1. InSe (I4/mmm): r2SCAN imaginary dielectric function ε$_2$ (interband only) at 0.5 eV 0.00, imaginary dielectric function ε$_2$ (interband only) at 0.75 eV 0.00, imaginary dielectric function ε$_2$ (interband only) at 1 eV 0.02, imaginary dielectric function ε$_2$ (interband only) at 1.25 eV 1.8, imaginary dielectric function ε$_2$ (interband only) at 1.5 eV 2.9, imaginary dielectric function ε$_2$ (interband only) at 2 eV 13
2. Ca$_3$Pd$_7$Si$_4$ (calcium palladium silicide) (C2/m): r2SCAN imaginary dielectric function ε$_2$ (interband only) at 3 eV 9.2, imaginary dielectric function ε$_2$ (interband only) at 5 eV 5.1
3. TaMo$_3$Ga$_2$C$_2$ (tantalum molybdenum gallium carbide) (P3m1): r2SCAN imaginary dielectric function ε$_2$ (interband only) at 0.5 eV 39, imaginary dielectric function ε$_2$ (interband only) at 0.75 eV 33, imaginary dielectric function ε$_2$ (interband only) at 1 eV 44, imaginary dielectric function ε$_2$ (interband only) at 1.25 eV 38, imaginary dielectric function ε$_2$ (interband only) at 1.5 eV 24, imaginary dielectric function ε$_2$ (interband only) at 2 eV 16
4. La-Au-In compound LaAu$_4$In$_5$ (C2/m): r2SCAN imaginary dielectric function ε$_2$ (interband only) at 0.5 eV 93, imaginary dielectric function ε$_2$ (interband only) at 0.75 eV 65, imaginary dielectric function ε$_2$ (interband only) at 1 eV 41, imaginary dielectric function ε$_2$ (interband only) at 1.25 eV 30, imaginary dielectric function ε$_2$ (interband only) at 1.5 eV 23, imaginary dielectric function ε$_2$ (interband only) at 2 eV 19
5. La$_2$Pd$_4$CuSi$_3$ (lanthanum palladium copper silicide) (P-4m2): r2SCAN imaginary dielectric function ε$_2$ (interband only) at 0.5 eV 79, imaginary dielectric function ε$_2$ (interband only) at 0.75 eV 49, imaginary dielectric function ε$_2$ (interband only) at 1 eV 22, imaginary dielectric function ε$_2$ (interband only) at 1.25 eV 19, imaginary dielectric function ε$_2$ (interband only) at 1.5 eV 16, imaginary dielectric function ε$_2$ (interband only) at 2 eV 10
6. MgAg9In2 (P4/mmm): r2SCAN imaginary dielectric function ε$_2$ (interband only) at 3 eV 6.7, imaginary dielectric function ε$_2$ (interband only) at 5 eV 3.4
7. Lu$_3$Ru$_2$Ge$_3$ (lutetium ruthenium germanide) (Cmcm): r2SCAN imaginary dielectric function ε$_2$ (interband only) at 0.5 eV 20, imaginary dielectric function ε$_2$ (interband only) at 0.75 eV 21, imaginary dielectric function ε$_2$ (interband only) at 1 eV 33, imaginary dielectric function ε$_2$ (interband only) at 1.25 eV 28, imaginary dielectric function ε$_2$ (interband only) at 1.5 eV 24, imaginary dielectric function ε$_2$ (interband only) at 2 eV 15
8. Cr$_2$AlB$_6$ (chromium aluminum boride) (P6/mmm): r2SCAN imaginary dielectric function ε$_2$ (interband only) at 3 eV 12, imaginary dielectric function ε$_2$ (interband only) at 5 eV 8.5
9. Hf-Zr-Ni compound Hf$_2$ZrNi (P4/mmm): r2SCAN imaginary dielectric function ε$_2$ (interband only) at 3 eV 13, imaginary dielectric function ε$_2$ (interband only) at 5 eV 9.1
10. Pd2Pt8Cu (C2/m): r2SCAN imaginary dielectric function ε$_2$ (interband only) at 0.5 eV 203, imaginary dielectric function ε$_2$ (interband only) at 0.75 eV 102, imaginary dielectric function ε$_2$ (interband only) at 1 eV 62, imaginary dielectric function ε$_2$ (interband only) at 1.25 eV 43, imaginary dielectric function ε$_2$ (interband only) at 1.5 eV 32, imaginary dielectric function ε$_2$ (interband only) at 2 eV 21
11. TmPdGa2 (Cmcm): r2SCAN imaginary dielectric function ε$_2$ (interband only) at 0.5 eV 37, imaginary dielectric function ε$_2$ (interband only) at 0.75 eV 26, imaginary dielectric function ε$_2$ (interband only) at 1 eV 27, imaginary dielectric function ε$_2$ (interband only) at 1.25 eV 32, imaginary dielectric function ε$_2$ (interband only) at 1.5 eV 24, imaginary dielectric function ε$_2$ (interband only) at 2 eV 18
12. Mg-Ir-Pd compound Mg$_5$IrPd$_4$ (P4/mmm): r2SCAN imaginary dielectric function ε$_2$ (interband only) at 0.5 eV 65, imaginary dielectric function ε$_2$ (interband only) at 0.75 eV 40, imaginary dielectric function ε$_2$ (interband only) at 1 eV 29, imaginary dielectric function ε$_2$ (interband only) at 1.25 eV 20, imaginary dielectric function ε$_2$ (interband only) at 1.5 eV 16, imaginary dielectric function ε$_2$ (interband only) at 2 eV 10
13. Ca-Al-Sn compound Ca$_4$AlSn$_3$ (I4/mcm): r2SCAN imaginary dielectric function ε$_2$ (interband only) at 0.5 eV 1.0, imaginary dielectric function ε$_2$ (interband only) at 0.75 eV 2.6, imaginary dielectric function ε$_2$ (interband only) at 1 eV 12, imaginary dielectric function ε$_2$ (interband only) at 1.25 eV 30, imaginary dielectric function ε$_2$ (interband only) at 1.5 eV 21, imaginary dielectric function ε$_2$ (interband only) at 2 eV 19
14. Sc-Pt-Zn compound Sc$_6$PtZn$_5$ (Cmmm): r2SCAN imaginary dielectric function ε$_2$ (interband only) at 0.5 eV 49, imaginary dielectric function ε$_2$ (interband only) at 0.75 eV 22, imaginary dielectric function ε$_2$ (interband only) at 1 eV 21, imaginary dielectric function ε$_2$ (interband only) at 1.25 eV 18, imaginary dielectric function ε$_2$ (interband only) at 1.5 eV 19, imaginary dielectric function ε$_2$ (interband only) at 2 eV 15
15. Sr2NiRuO6 (I4/m, tetragonal): r²SCAN+U imaginary dielectric function ε$_2$ (interband only) at 0.5 eV 1.8, imaginary dielectric function ε$_2$ (interband only) at 0.75 eV 1.5, imaginary dielectric function ε$_2$ (interband only) at 1 eV 1.4, imaginary dielectric function ε$_2$ (interband only) at 1.25 eV 1.1, imaginary dielectric function ε$_2$ (interband only) at 1.5 eV 1.2, imaginary dielectric function ε$_2$ (interband only) at 2 eV 4.4
16. Mg-Hf-Cu compound MgHfCu$_2$ (Fm-3m): r2SCAN imaginary dielectric function ε$_2$ (interband only) at 3 eV 12, imaginary dielectric function ε$_2$ (interband only) at 5 eV 10
17. Y-Ni-Cu compound YNiCu$_4$ (P-6m2): r2SCAN imaginary dielectric function ε$_2$ (interband only) at 0.5 eV 129, imaginary dielectric function ε$_2$ (interband only) at 0.75 eV 61, imaginary dielectric function ε$_2$ (interband only) at 1 eV 28, imaginary dielectric function ε$_2$ (interband only) at 1.25 eV 18, imaginary dielectric function ε$_2$ (interband only) at 1.5 eV 15, imaginary dielectric function ε$_2$ (interband only) at 2 eV 16
18. Sc4C5 (Pbam): r2SCAN imaginary dielectric function ε$_2$ (interband only) at 0.5 eV 17, imaginary dielectric function ε$_2$ (interband only) at 0.75 eV 14, imaginary dielectric function ε$_2$ (interband only) at 1 eV 12, imaginary dielectric function ε$_2$ (interband only) at 1.25 eV 9.7, imaginary dielectric function ε$_2$ (interband only) at 1.5 eV 10, imaginary dielectric function ε$_2$ (interband only) at 2 eV 7.4
19. LaRu2CP (Cmcm): r2SCAN imaginary dielectric function ε$_2$ (interband only) at 0.5 eV 41, imaginary dielectric function ε$_2$ (interband only) at 0.75 eV 38, imaginary dielectric function ε$_2$ (interband only) at 1 eV 33, imaginary dielectric function ε$_2$ (interband only) at 1.25 eV 31, imaginary dielectric function ε$_2$ (interband only) at 1.5 eV 23, imaginary dielectric function ε$_2$ (interband only) at 2 eV 17
20. Pr-Ni-In compound Pr$_2$Ni$_2$In (P4/mbm): r2SCAN imaginary dielectric function ε$_2$ (interband only) at 0.5 eV 91, imaginary dielectric function ε$_2$ (interband only) at 0.75 eV 60, imaginary dielectric function ε$_2$ (interband only) at 1 eV 33, imaginary dielectric function ε$_2$ (interband only) at 1.25 eV 26, imaginary dielectric function ε$_2$ (interband only) at 1.5 eV 26, imaginary dielectric function ε$_2$ (interband only) at 2 eV 21
21. La$_4$IrPtSe$_2$ (lanthanum iridium platinum selenide) (P2/m): r²SCAN+rVV10 imaginary dielectric function ε$_2$ (interband only) at 3 eV 9.8, imaginary dielectric function ε$_2$ (interband only) at 5 eV 8.4
22. ScAuAl$_4$Ge$_2$ (scandium gold aluminum germanide) (R-3m): r2SCAN imaginary dielectric function ε$_2$ (interband only) at 3 eV 16, imaginary dielectric function ε$_2$ (interband only) at 5 eV 11
23. Ti$_4$AuAlN$_2$ (titanium gold aluminum nitride) (P-6m2): r2SCAN imaginary dielectric function ε$_2$ (interband only) at 3 eV 13, imaginary dielectric function ε$_2$ (interband only) at 5 eV 11
24. ScNiB$_4$ (scandium nickel boride) (I4/mmm): r2SCAN imaginary dielectric function ε$_2$ (interband only) at 3 eV 12, imaginary dielectric function ε$_2$ (interband only) at 5 eV 7.4